Computed values

Formula, Space group, Case, Theory, Remark, Result
cubic BN(110)/SnS2(0001) heterointerface, -, -, r²SCAN+rVV10 with HSE06 band edges, -, hole barrier from BN into SnS2 -0.677 eV; electron barrier from SnS2 into BN 2.83 eV
NaBi2USe6, R3, -, r²SCAN+rVV10, -, magnetic moment on the uranium atom 1.33 μ_B
Mn2Ni3Zn, P4/mmm, -, DFT (r2SCAN), -, ρ × λ (worst axis) 13.8 ×10⁻¹⁶ Ω m²; current spin polarization 89 %
LaRhAsO, P4/nmm, -, DFT (r2SCAN), -, real permittivity ε′ at 633 nm 12; absorptive part ε_2 of the complex permittivity for 633 nm light 5.7
AgGa, Pmmn, -, DFT (r2SCAN), -, hyperbolic spectral bandwidth Δ(ħω) 0.00 eV; ⟨ε_2^inter⟩ (800–2500 nm) 58
SrGaSn2, C2/c, -, DFT (r2SCAN), -, "unscreened Drude plasma frequency ħω_p 3.52 eV; minimum principal-axis bare plasma energy ħω_p,min 3.13 eV; lowest plasmon energy ħω_pl 12.44 eV; plasmonic figure of merit −ε′/ε″ at 633 nm 0.09; α_s (opaque sample) 39 %; VLT (10 nm film) 17 %"
2H-MoS2, P63/mmc, Gd dopant on a Mo site, r²SCAN+rVV10 with HSE06 band edges, further charges may be stable, zero-phonon line (ZPL) for electron capture at q = 0 1.32 eV; relaxation energy for electron capture in charge state 0 0.04 eV; luminescence band maximum for radiative capture of an electron by the defect with charge 0 1.28 eV; luminescence band width at 300 K for capture of an electron by the defect with charge 0 0.10 eV
Ti9InGa2N3, P-3m1, -, DFT (r2SCAN), -, V/N 14.1 A^3/atom
cubic CaF2, -, vacancy on the Ca sublattice, DFT (r2SCAN), the host may rearrange around v_Ca(0), acceptor level (0/-1) above E_v 0.42 eV
Y2Co2Ga, C2/c, -, DFT (r2SCAN), -, elastic tensor component C11 136 GPa; elastic tensor component C12 66.2 GPa; elastic tensor component C13 66.5 GPa; elastic tensor component C22 105 GPa; elastic tensor component C23 61.0 GPa; elastic tensor component C33 140 GPa
AlB2-type UB2, -, -, DFT (r2SCAN), -, imaginary part of the interband dielectric function at 0.5 eV 47; imaginary part of the interband dielectric function at 0.75 eV 40; imaginary part of the interband dielectric function at 1 eV 45; imaginary part of the interband dielectric function at 1.25 eV 42; imaginary part of the interband dielectric function at 1.5 eV 38; imaginary part of the interband dielectric function at 2 eV 38
La4NiSn2, P21/m, -, DFT (r2SCAN), -, ρ × λ (worst axis) 61.3 ×10⁻¹⁶ Ω m²
V2W6Al, C2/m, -, DFT (r2SCAN), -, V-site V_zz -2.78 ×10²¹ V/m²; η of the EFG at V 0.56; abs(C_Q) for V 3.50 MHz; maximum vanadium nuclear quadrupole resonance (NQR) frequency 0.725 MHz; Al-site V_zz 0.58 ×10²¹ V/m²; η of the EFG at Al 0.69
Cs2IrTe3O12, C2/m, -, DFT (r2SCAN), -, lattice vibrational free energy at 50 K 65 meV atom⁻¹; lattice vibrational free energy at 100 K 63 meV atom⁻¹; lattice vibrational free energy at 200 K 51 meV atom⁻¹; lattice vibrational free energy at 298 K 32 meV atom⁻¹; lattice vibrational free energy at 600 K -62 meV atom⁻¹; lattice vibrational free energy at 1000 K -241 meV atom⁻¹
Cu3MnInSnO6, C2, start: HSE06, spin-polarised G0W0 from HSE06 (with r²SCAN+U's spin-orbit coupling added), -, E_g (HSE06+G0W0+SOC) 2.43 eV; exchange splitting of the conduction band minimum from G0W0 on top of HSE06 including spin-orbit coupling 0.00 eV; E(lowest empty d) − E_CBM (G₀W₀/HSE06 + SOC) 3.39 eV
La3VO6, Cmc21, -, r²SCAN+U, -, upper bound on the polarization switching barrier 278 meV atom⁻¹
MgZn3S4, I-42m, "Al dopant on a Mg site, optimal growth conditions for forming the defect", r²SCAN with HSE06 band edges, -, energy of formation for net charge +1 with the electron chemical potential at the VBM -2.28 eV; energy of formation for net charge 0 with the electron chemical potential at the VBM 1.29 eV; energy of formation for net charge -1 with the electron chemical potential at the VBM 5.17 eV
NaTlS, P3m1, -, DFT (PBEsol), -, bulk modulus B_0 18 GPa
MnPd, P4/mmm, under biaxial strain of +2% in the (001) plane, PBEsol+SOC, not the ground state, net magnetic moment μ 2.20 μ_B/atom
Ru3B, Cmcm, "(110) facet, 10.6 Å thick", DFT (r2SCAN), -, calculated VBM–CBM gap 0.00 eV
Ho3Ga2, I4/mcm, -, DFT (r2SCAN), -, energy above the convex hull 0.0 meV atom⁻¹; mass per unit volume 8.64 g/cm3
Ta(100) on TiC(100), -, -, r²SCAN+rVV10, -, ideal work of separation (W_sep) 3.57 J m⁻²; d_min (film–substrate) 2.20 Å; contact potential difference Φ(Ta) − Φ(TiC) -0.82 eV
Pb2Cd2S3Se, R-3m, -, DFT (r2SCAN), -, V/N 23.9 A^3/atom
CsBeI3, C2/m, -, r²SCAN+rVV10 shifted to the HSE06 gap, -, long-wavelength index of refraction 1.90; high-frequency dielectric constant 3.63; RI at 589 nm 1.95; birefringence in the long-wavelength limit 0.035; double refraction for 589 nm light 0.039; V_d 27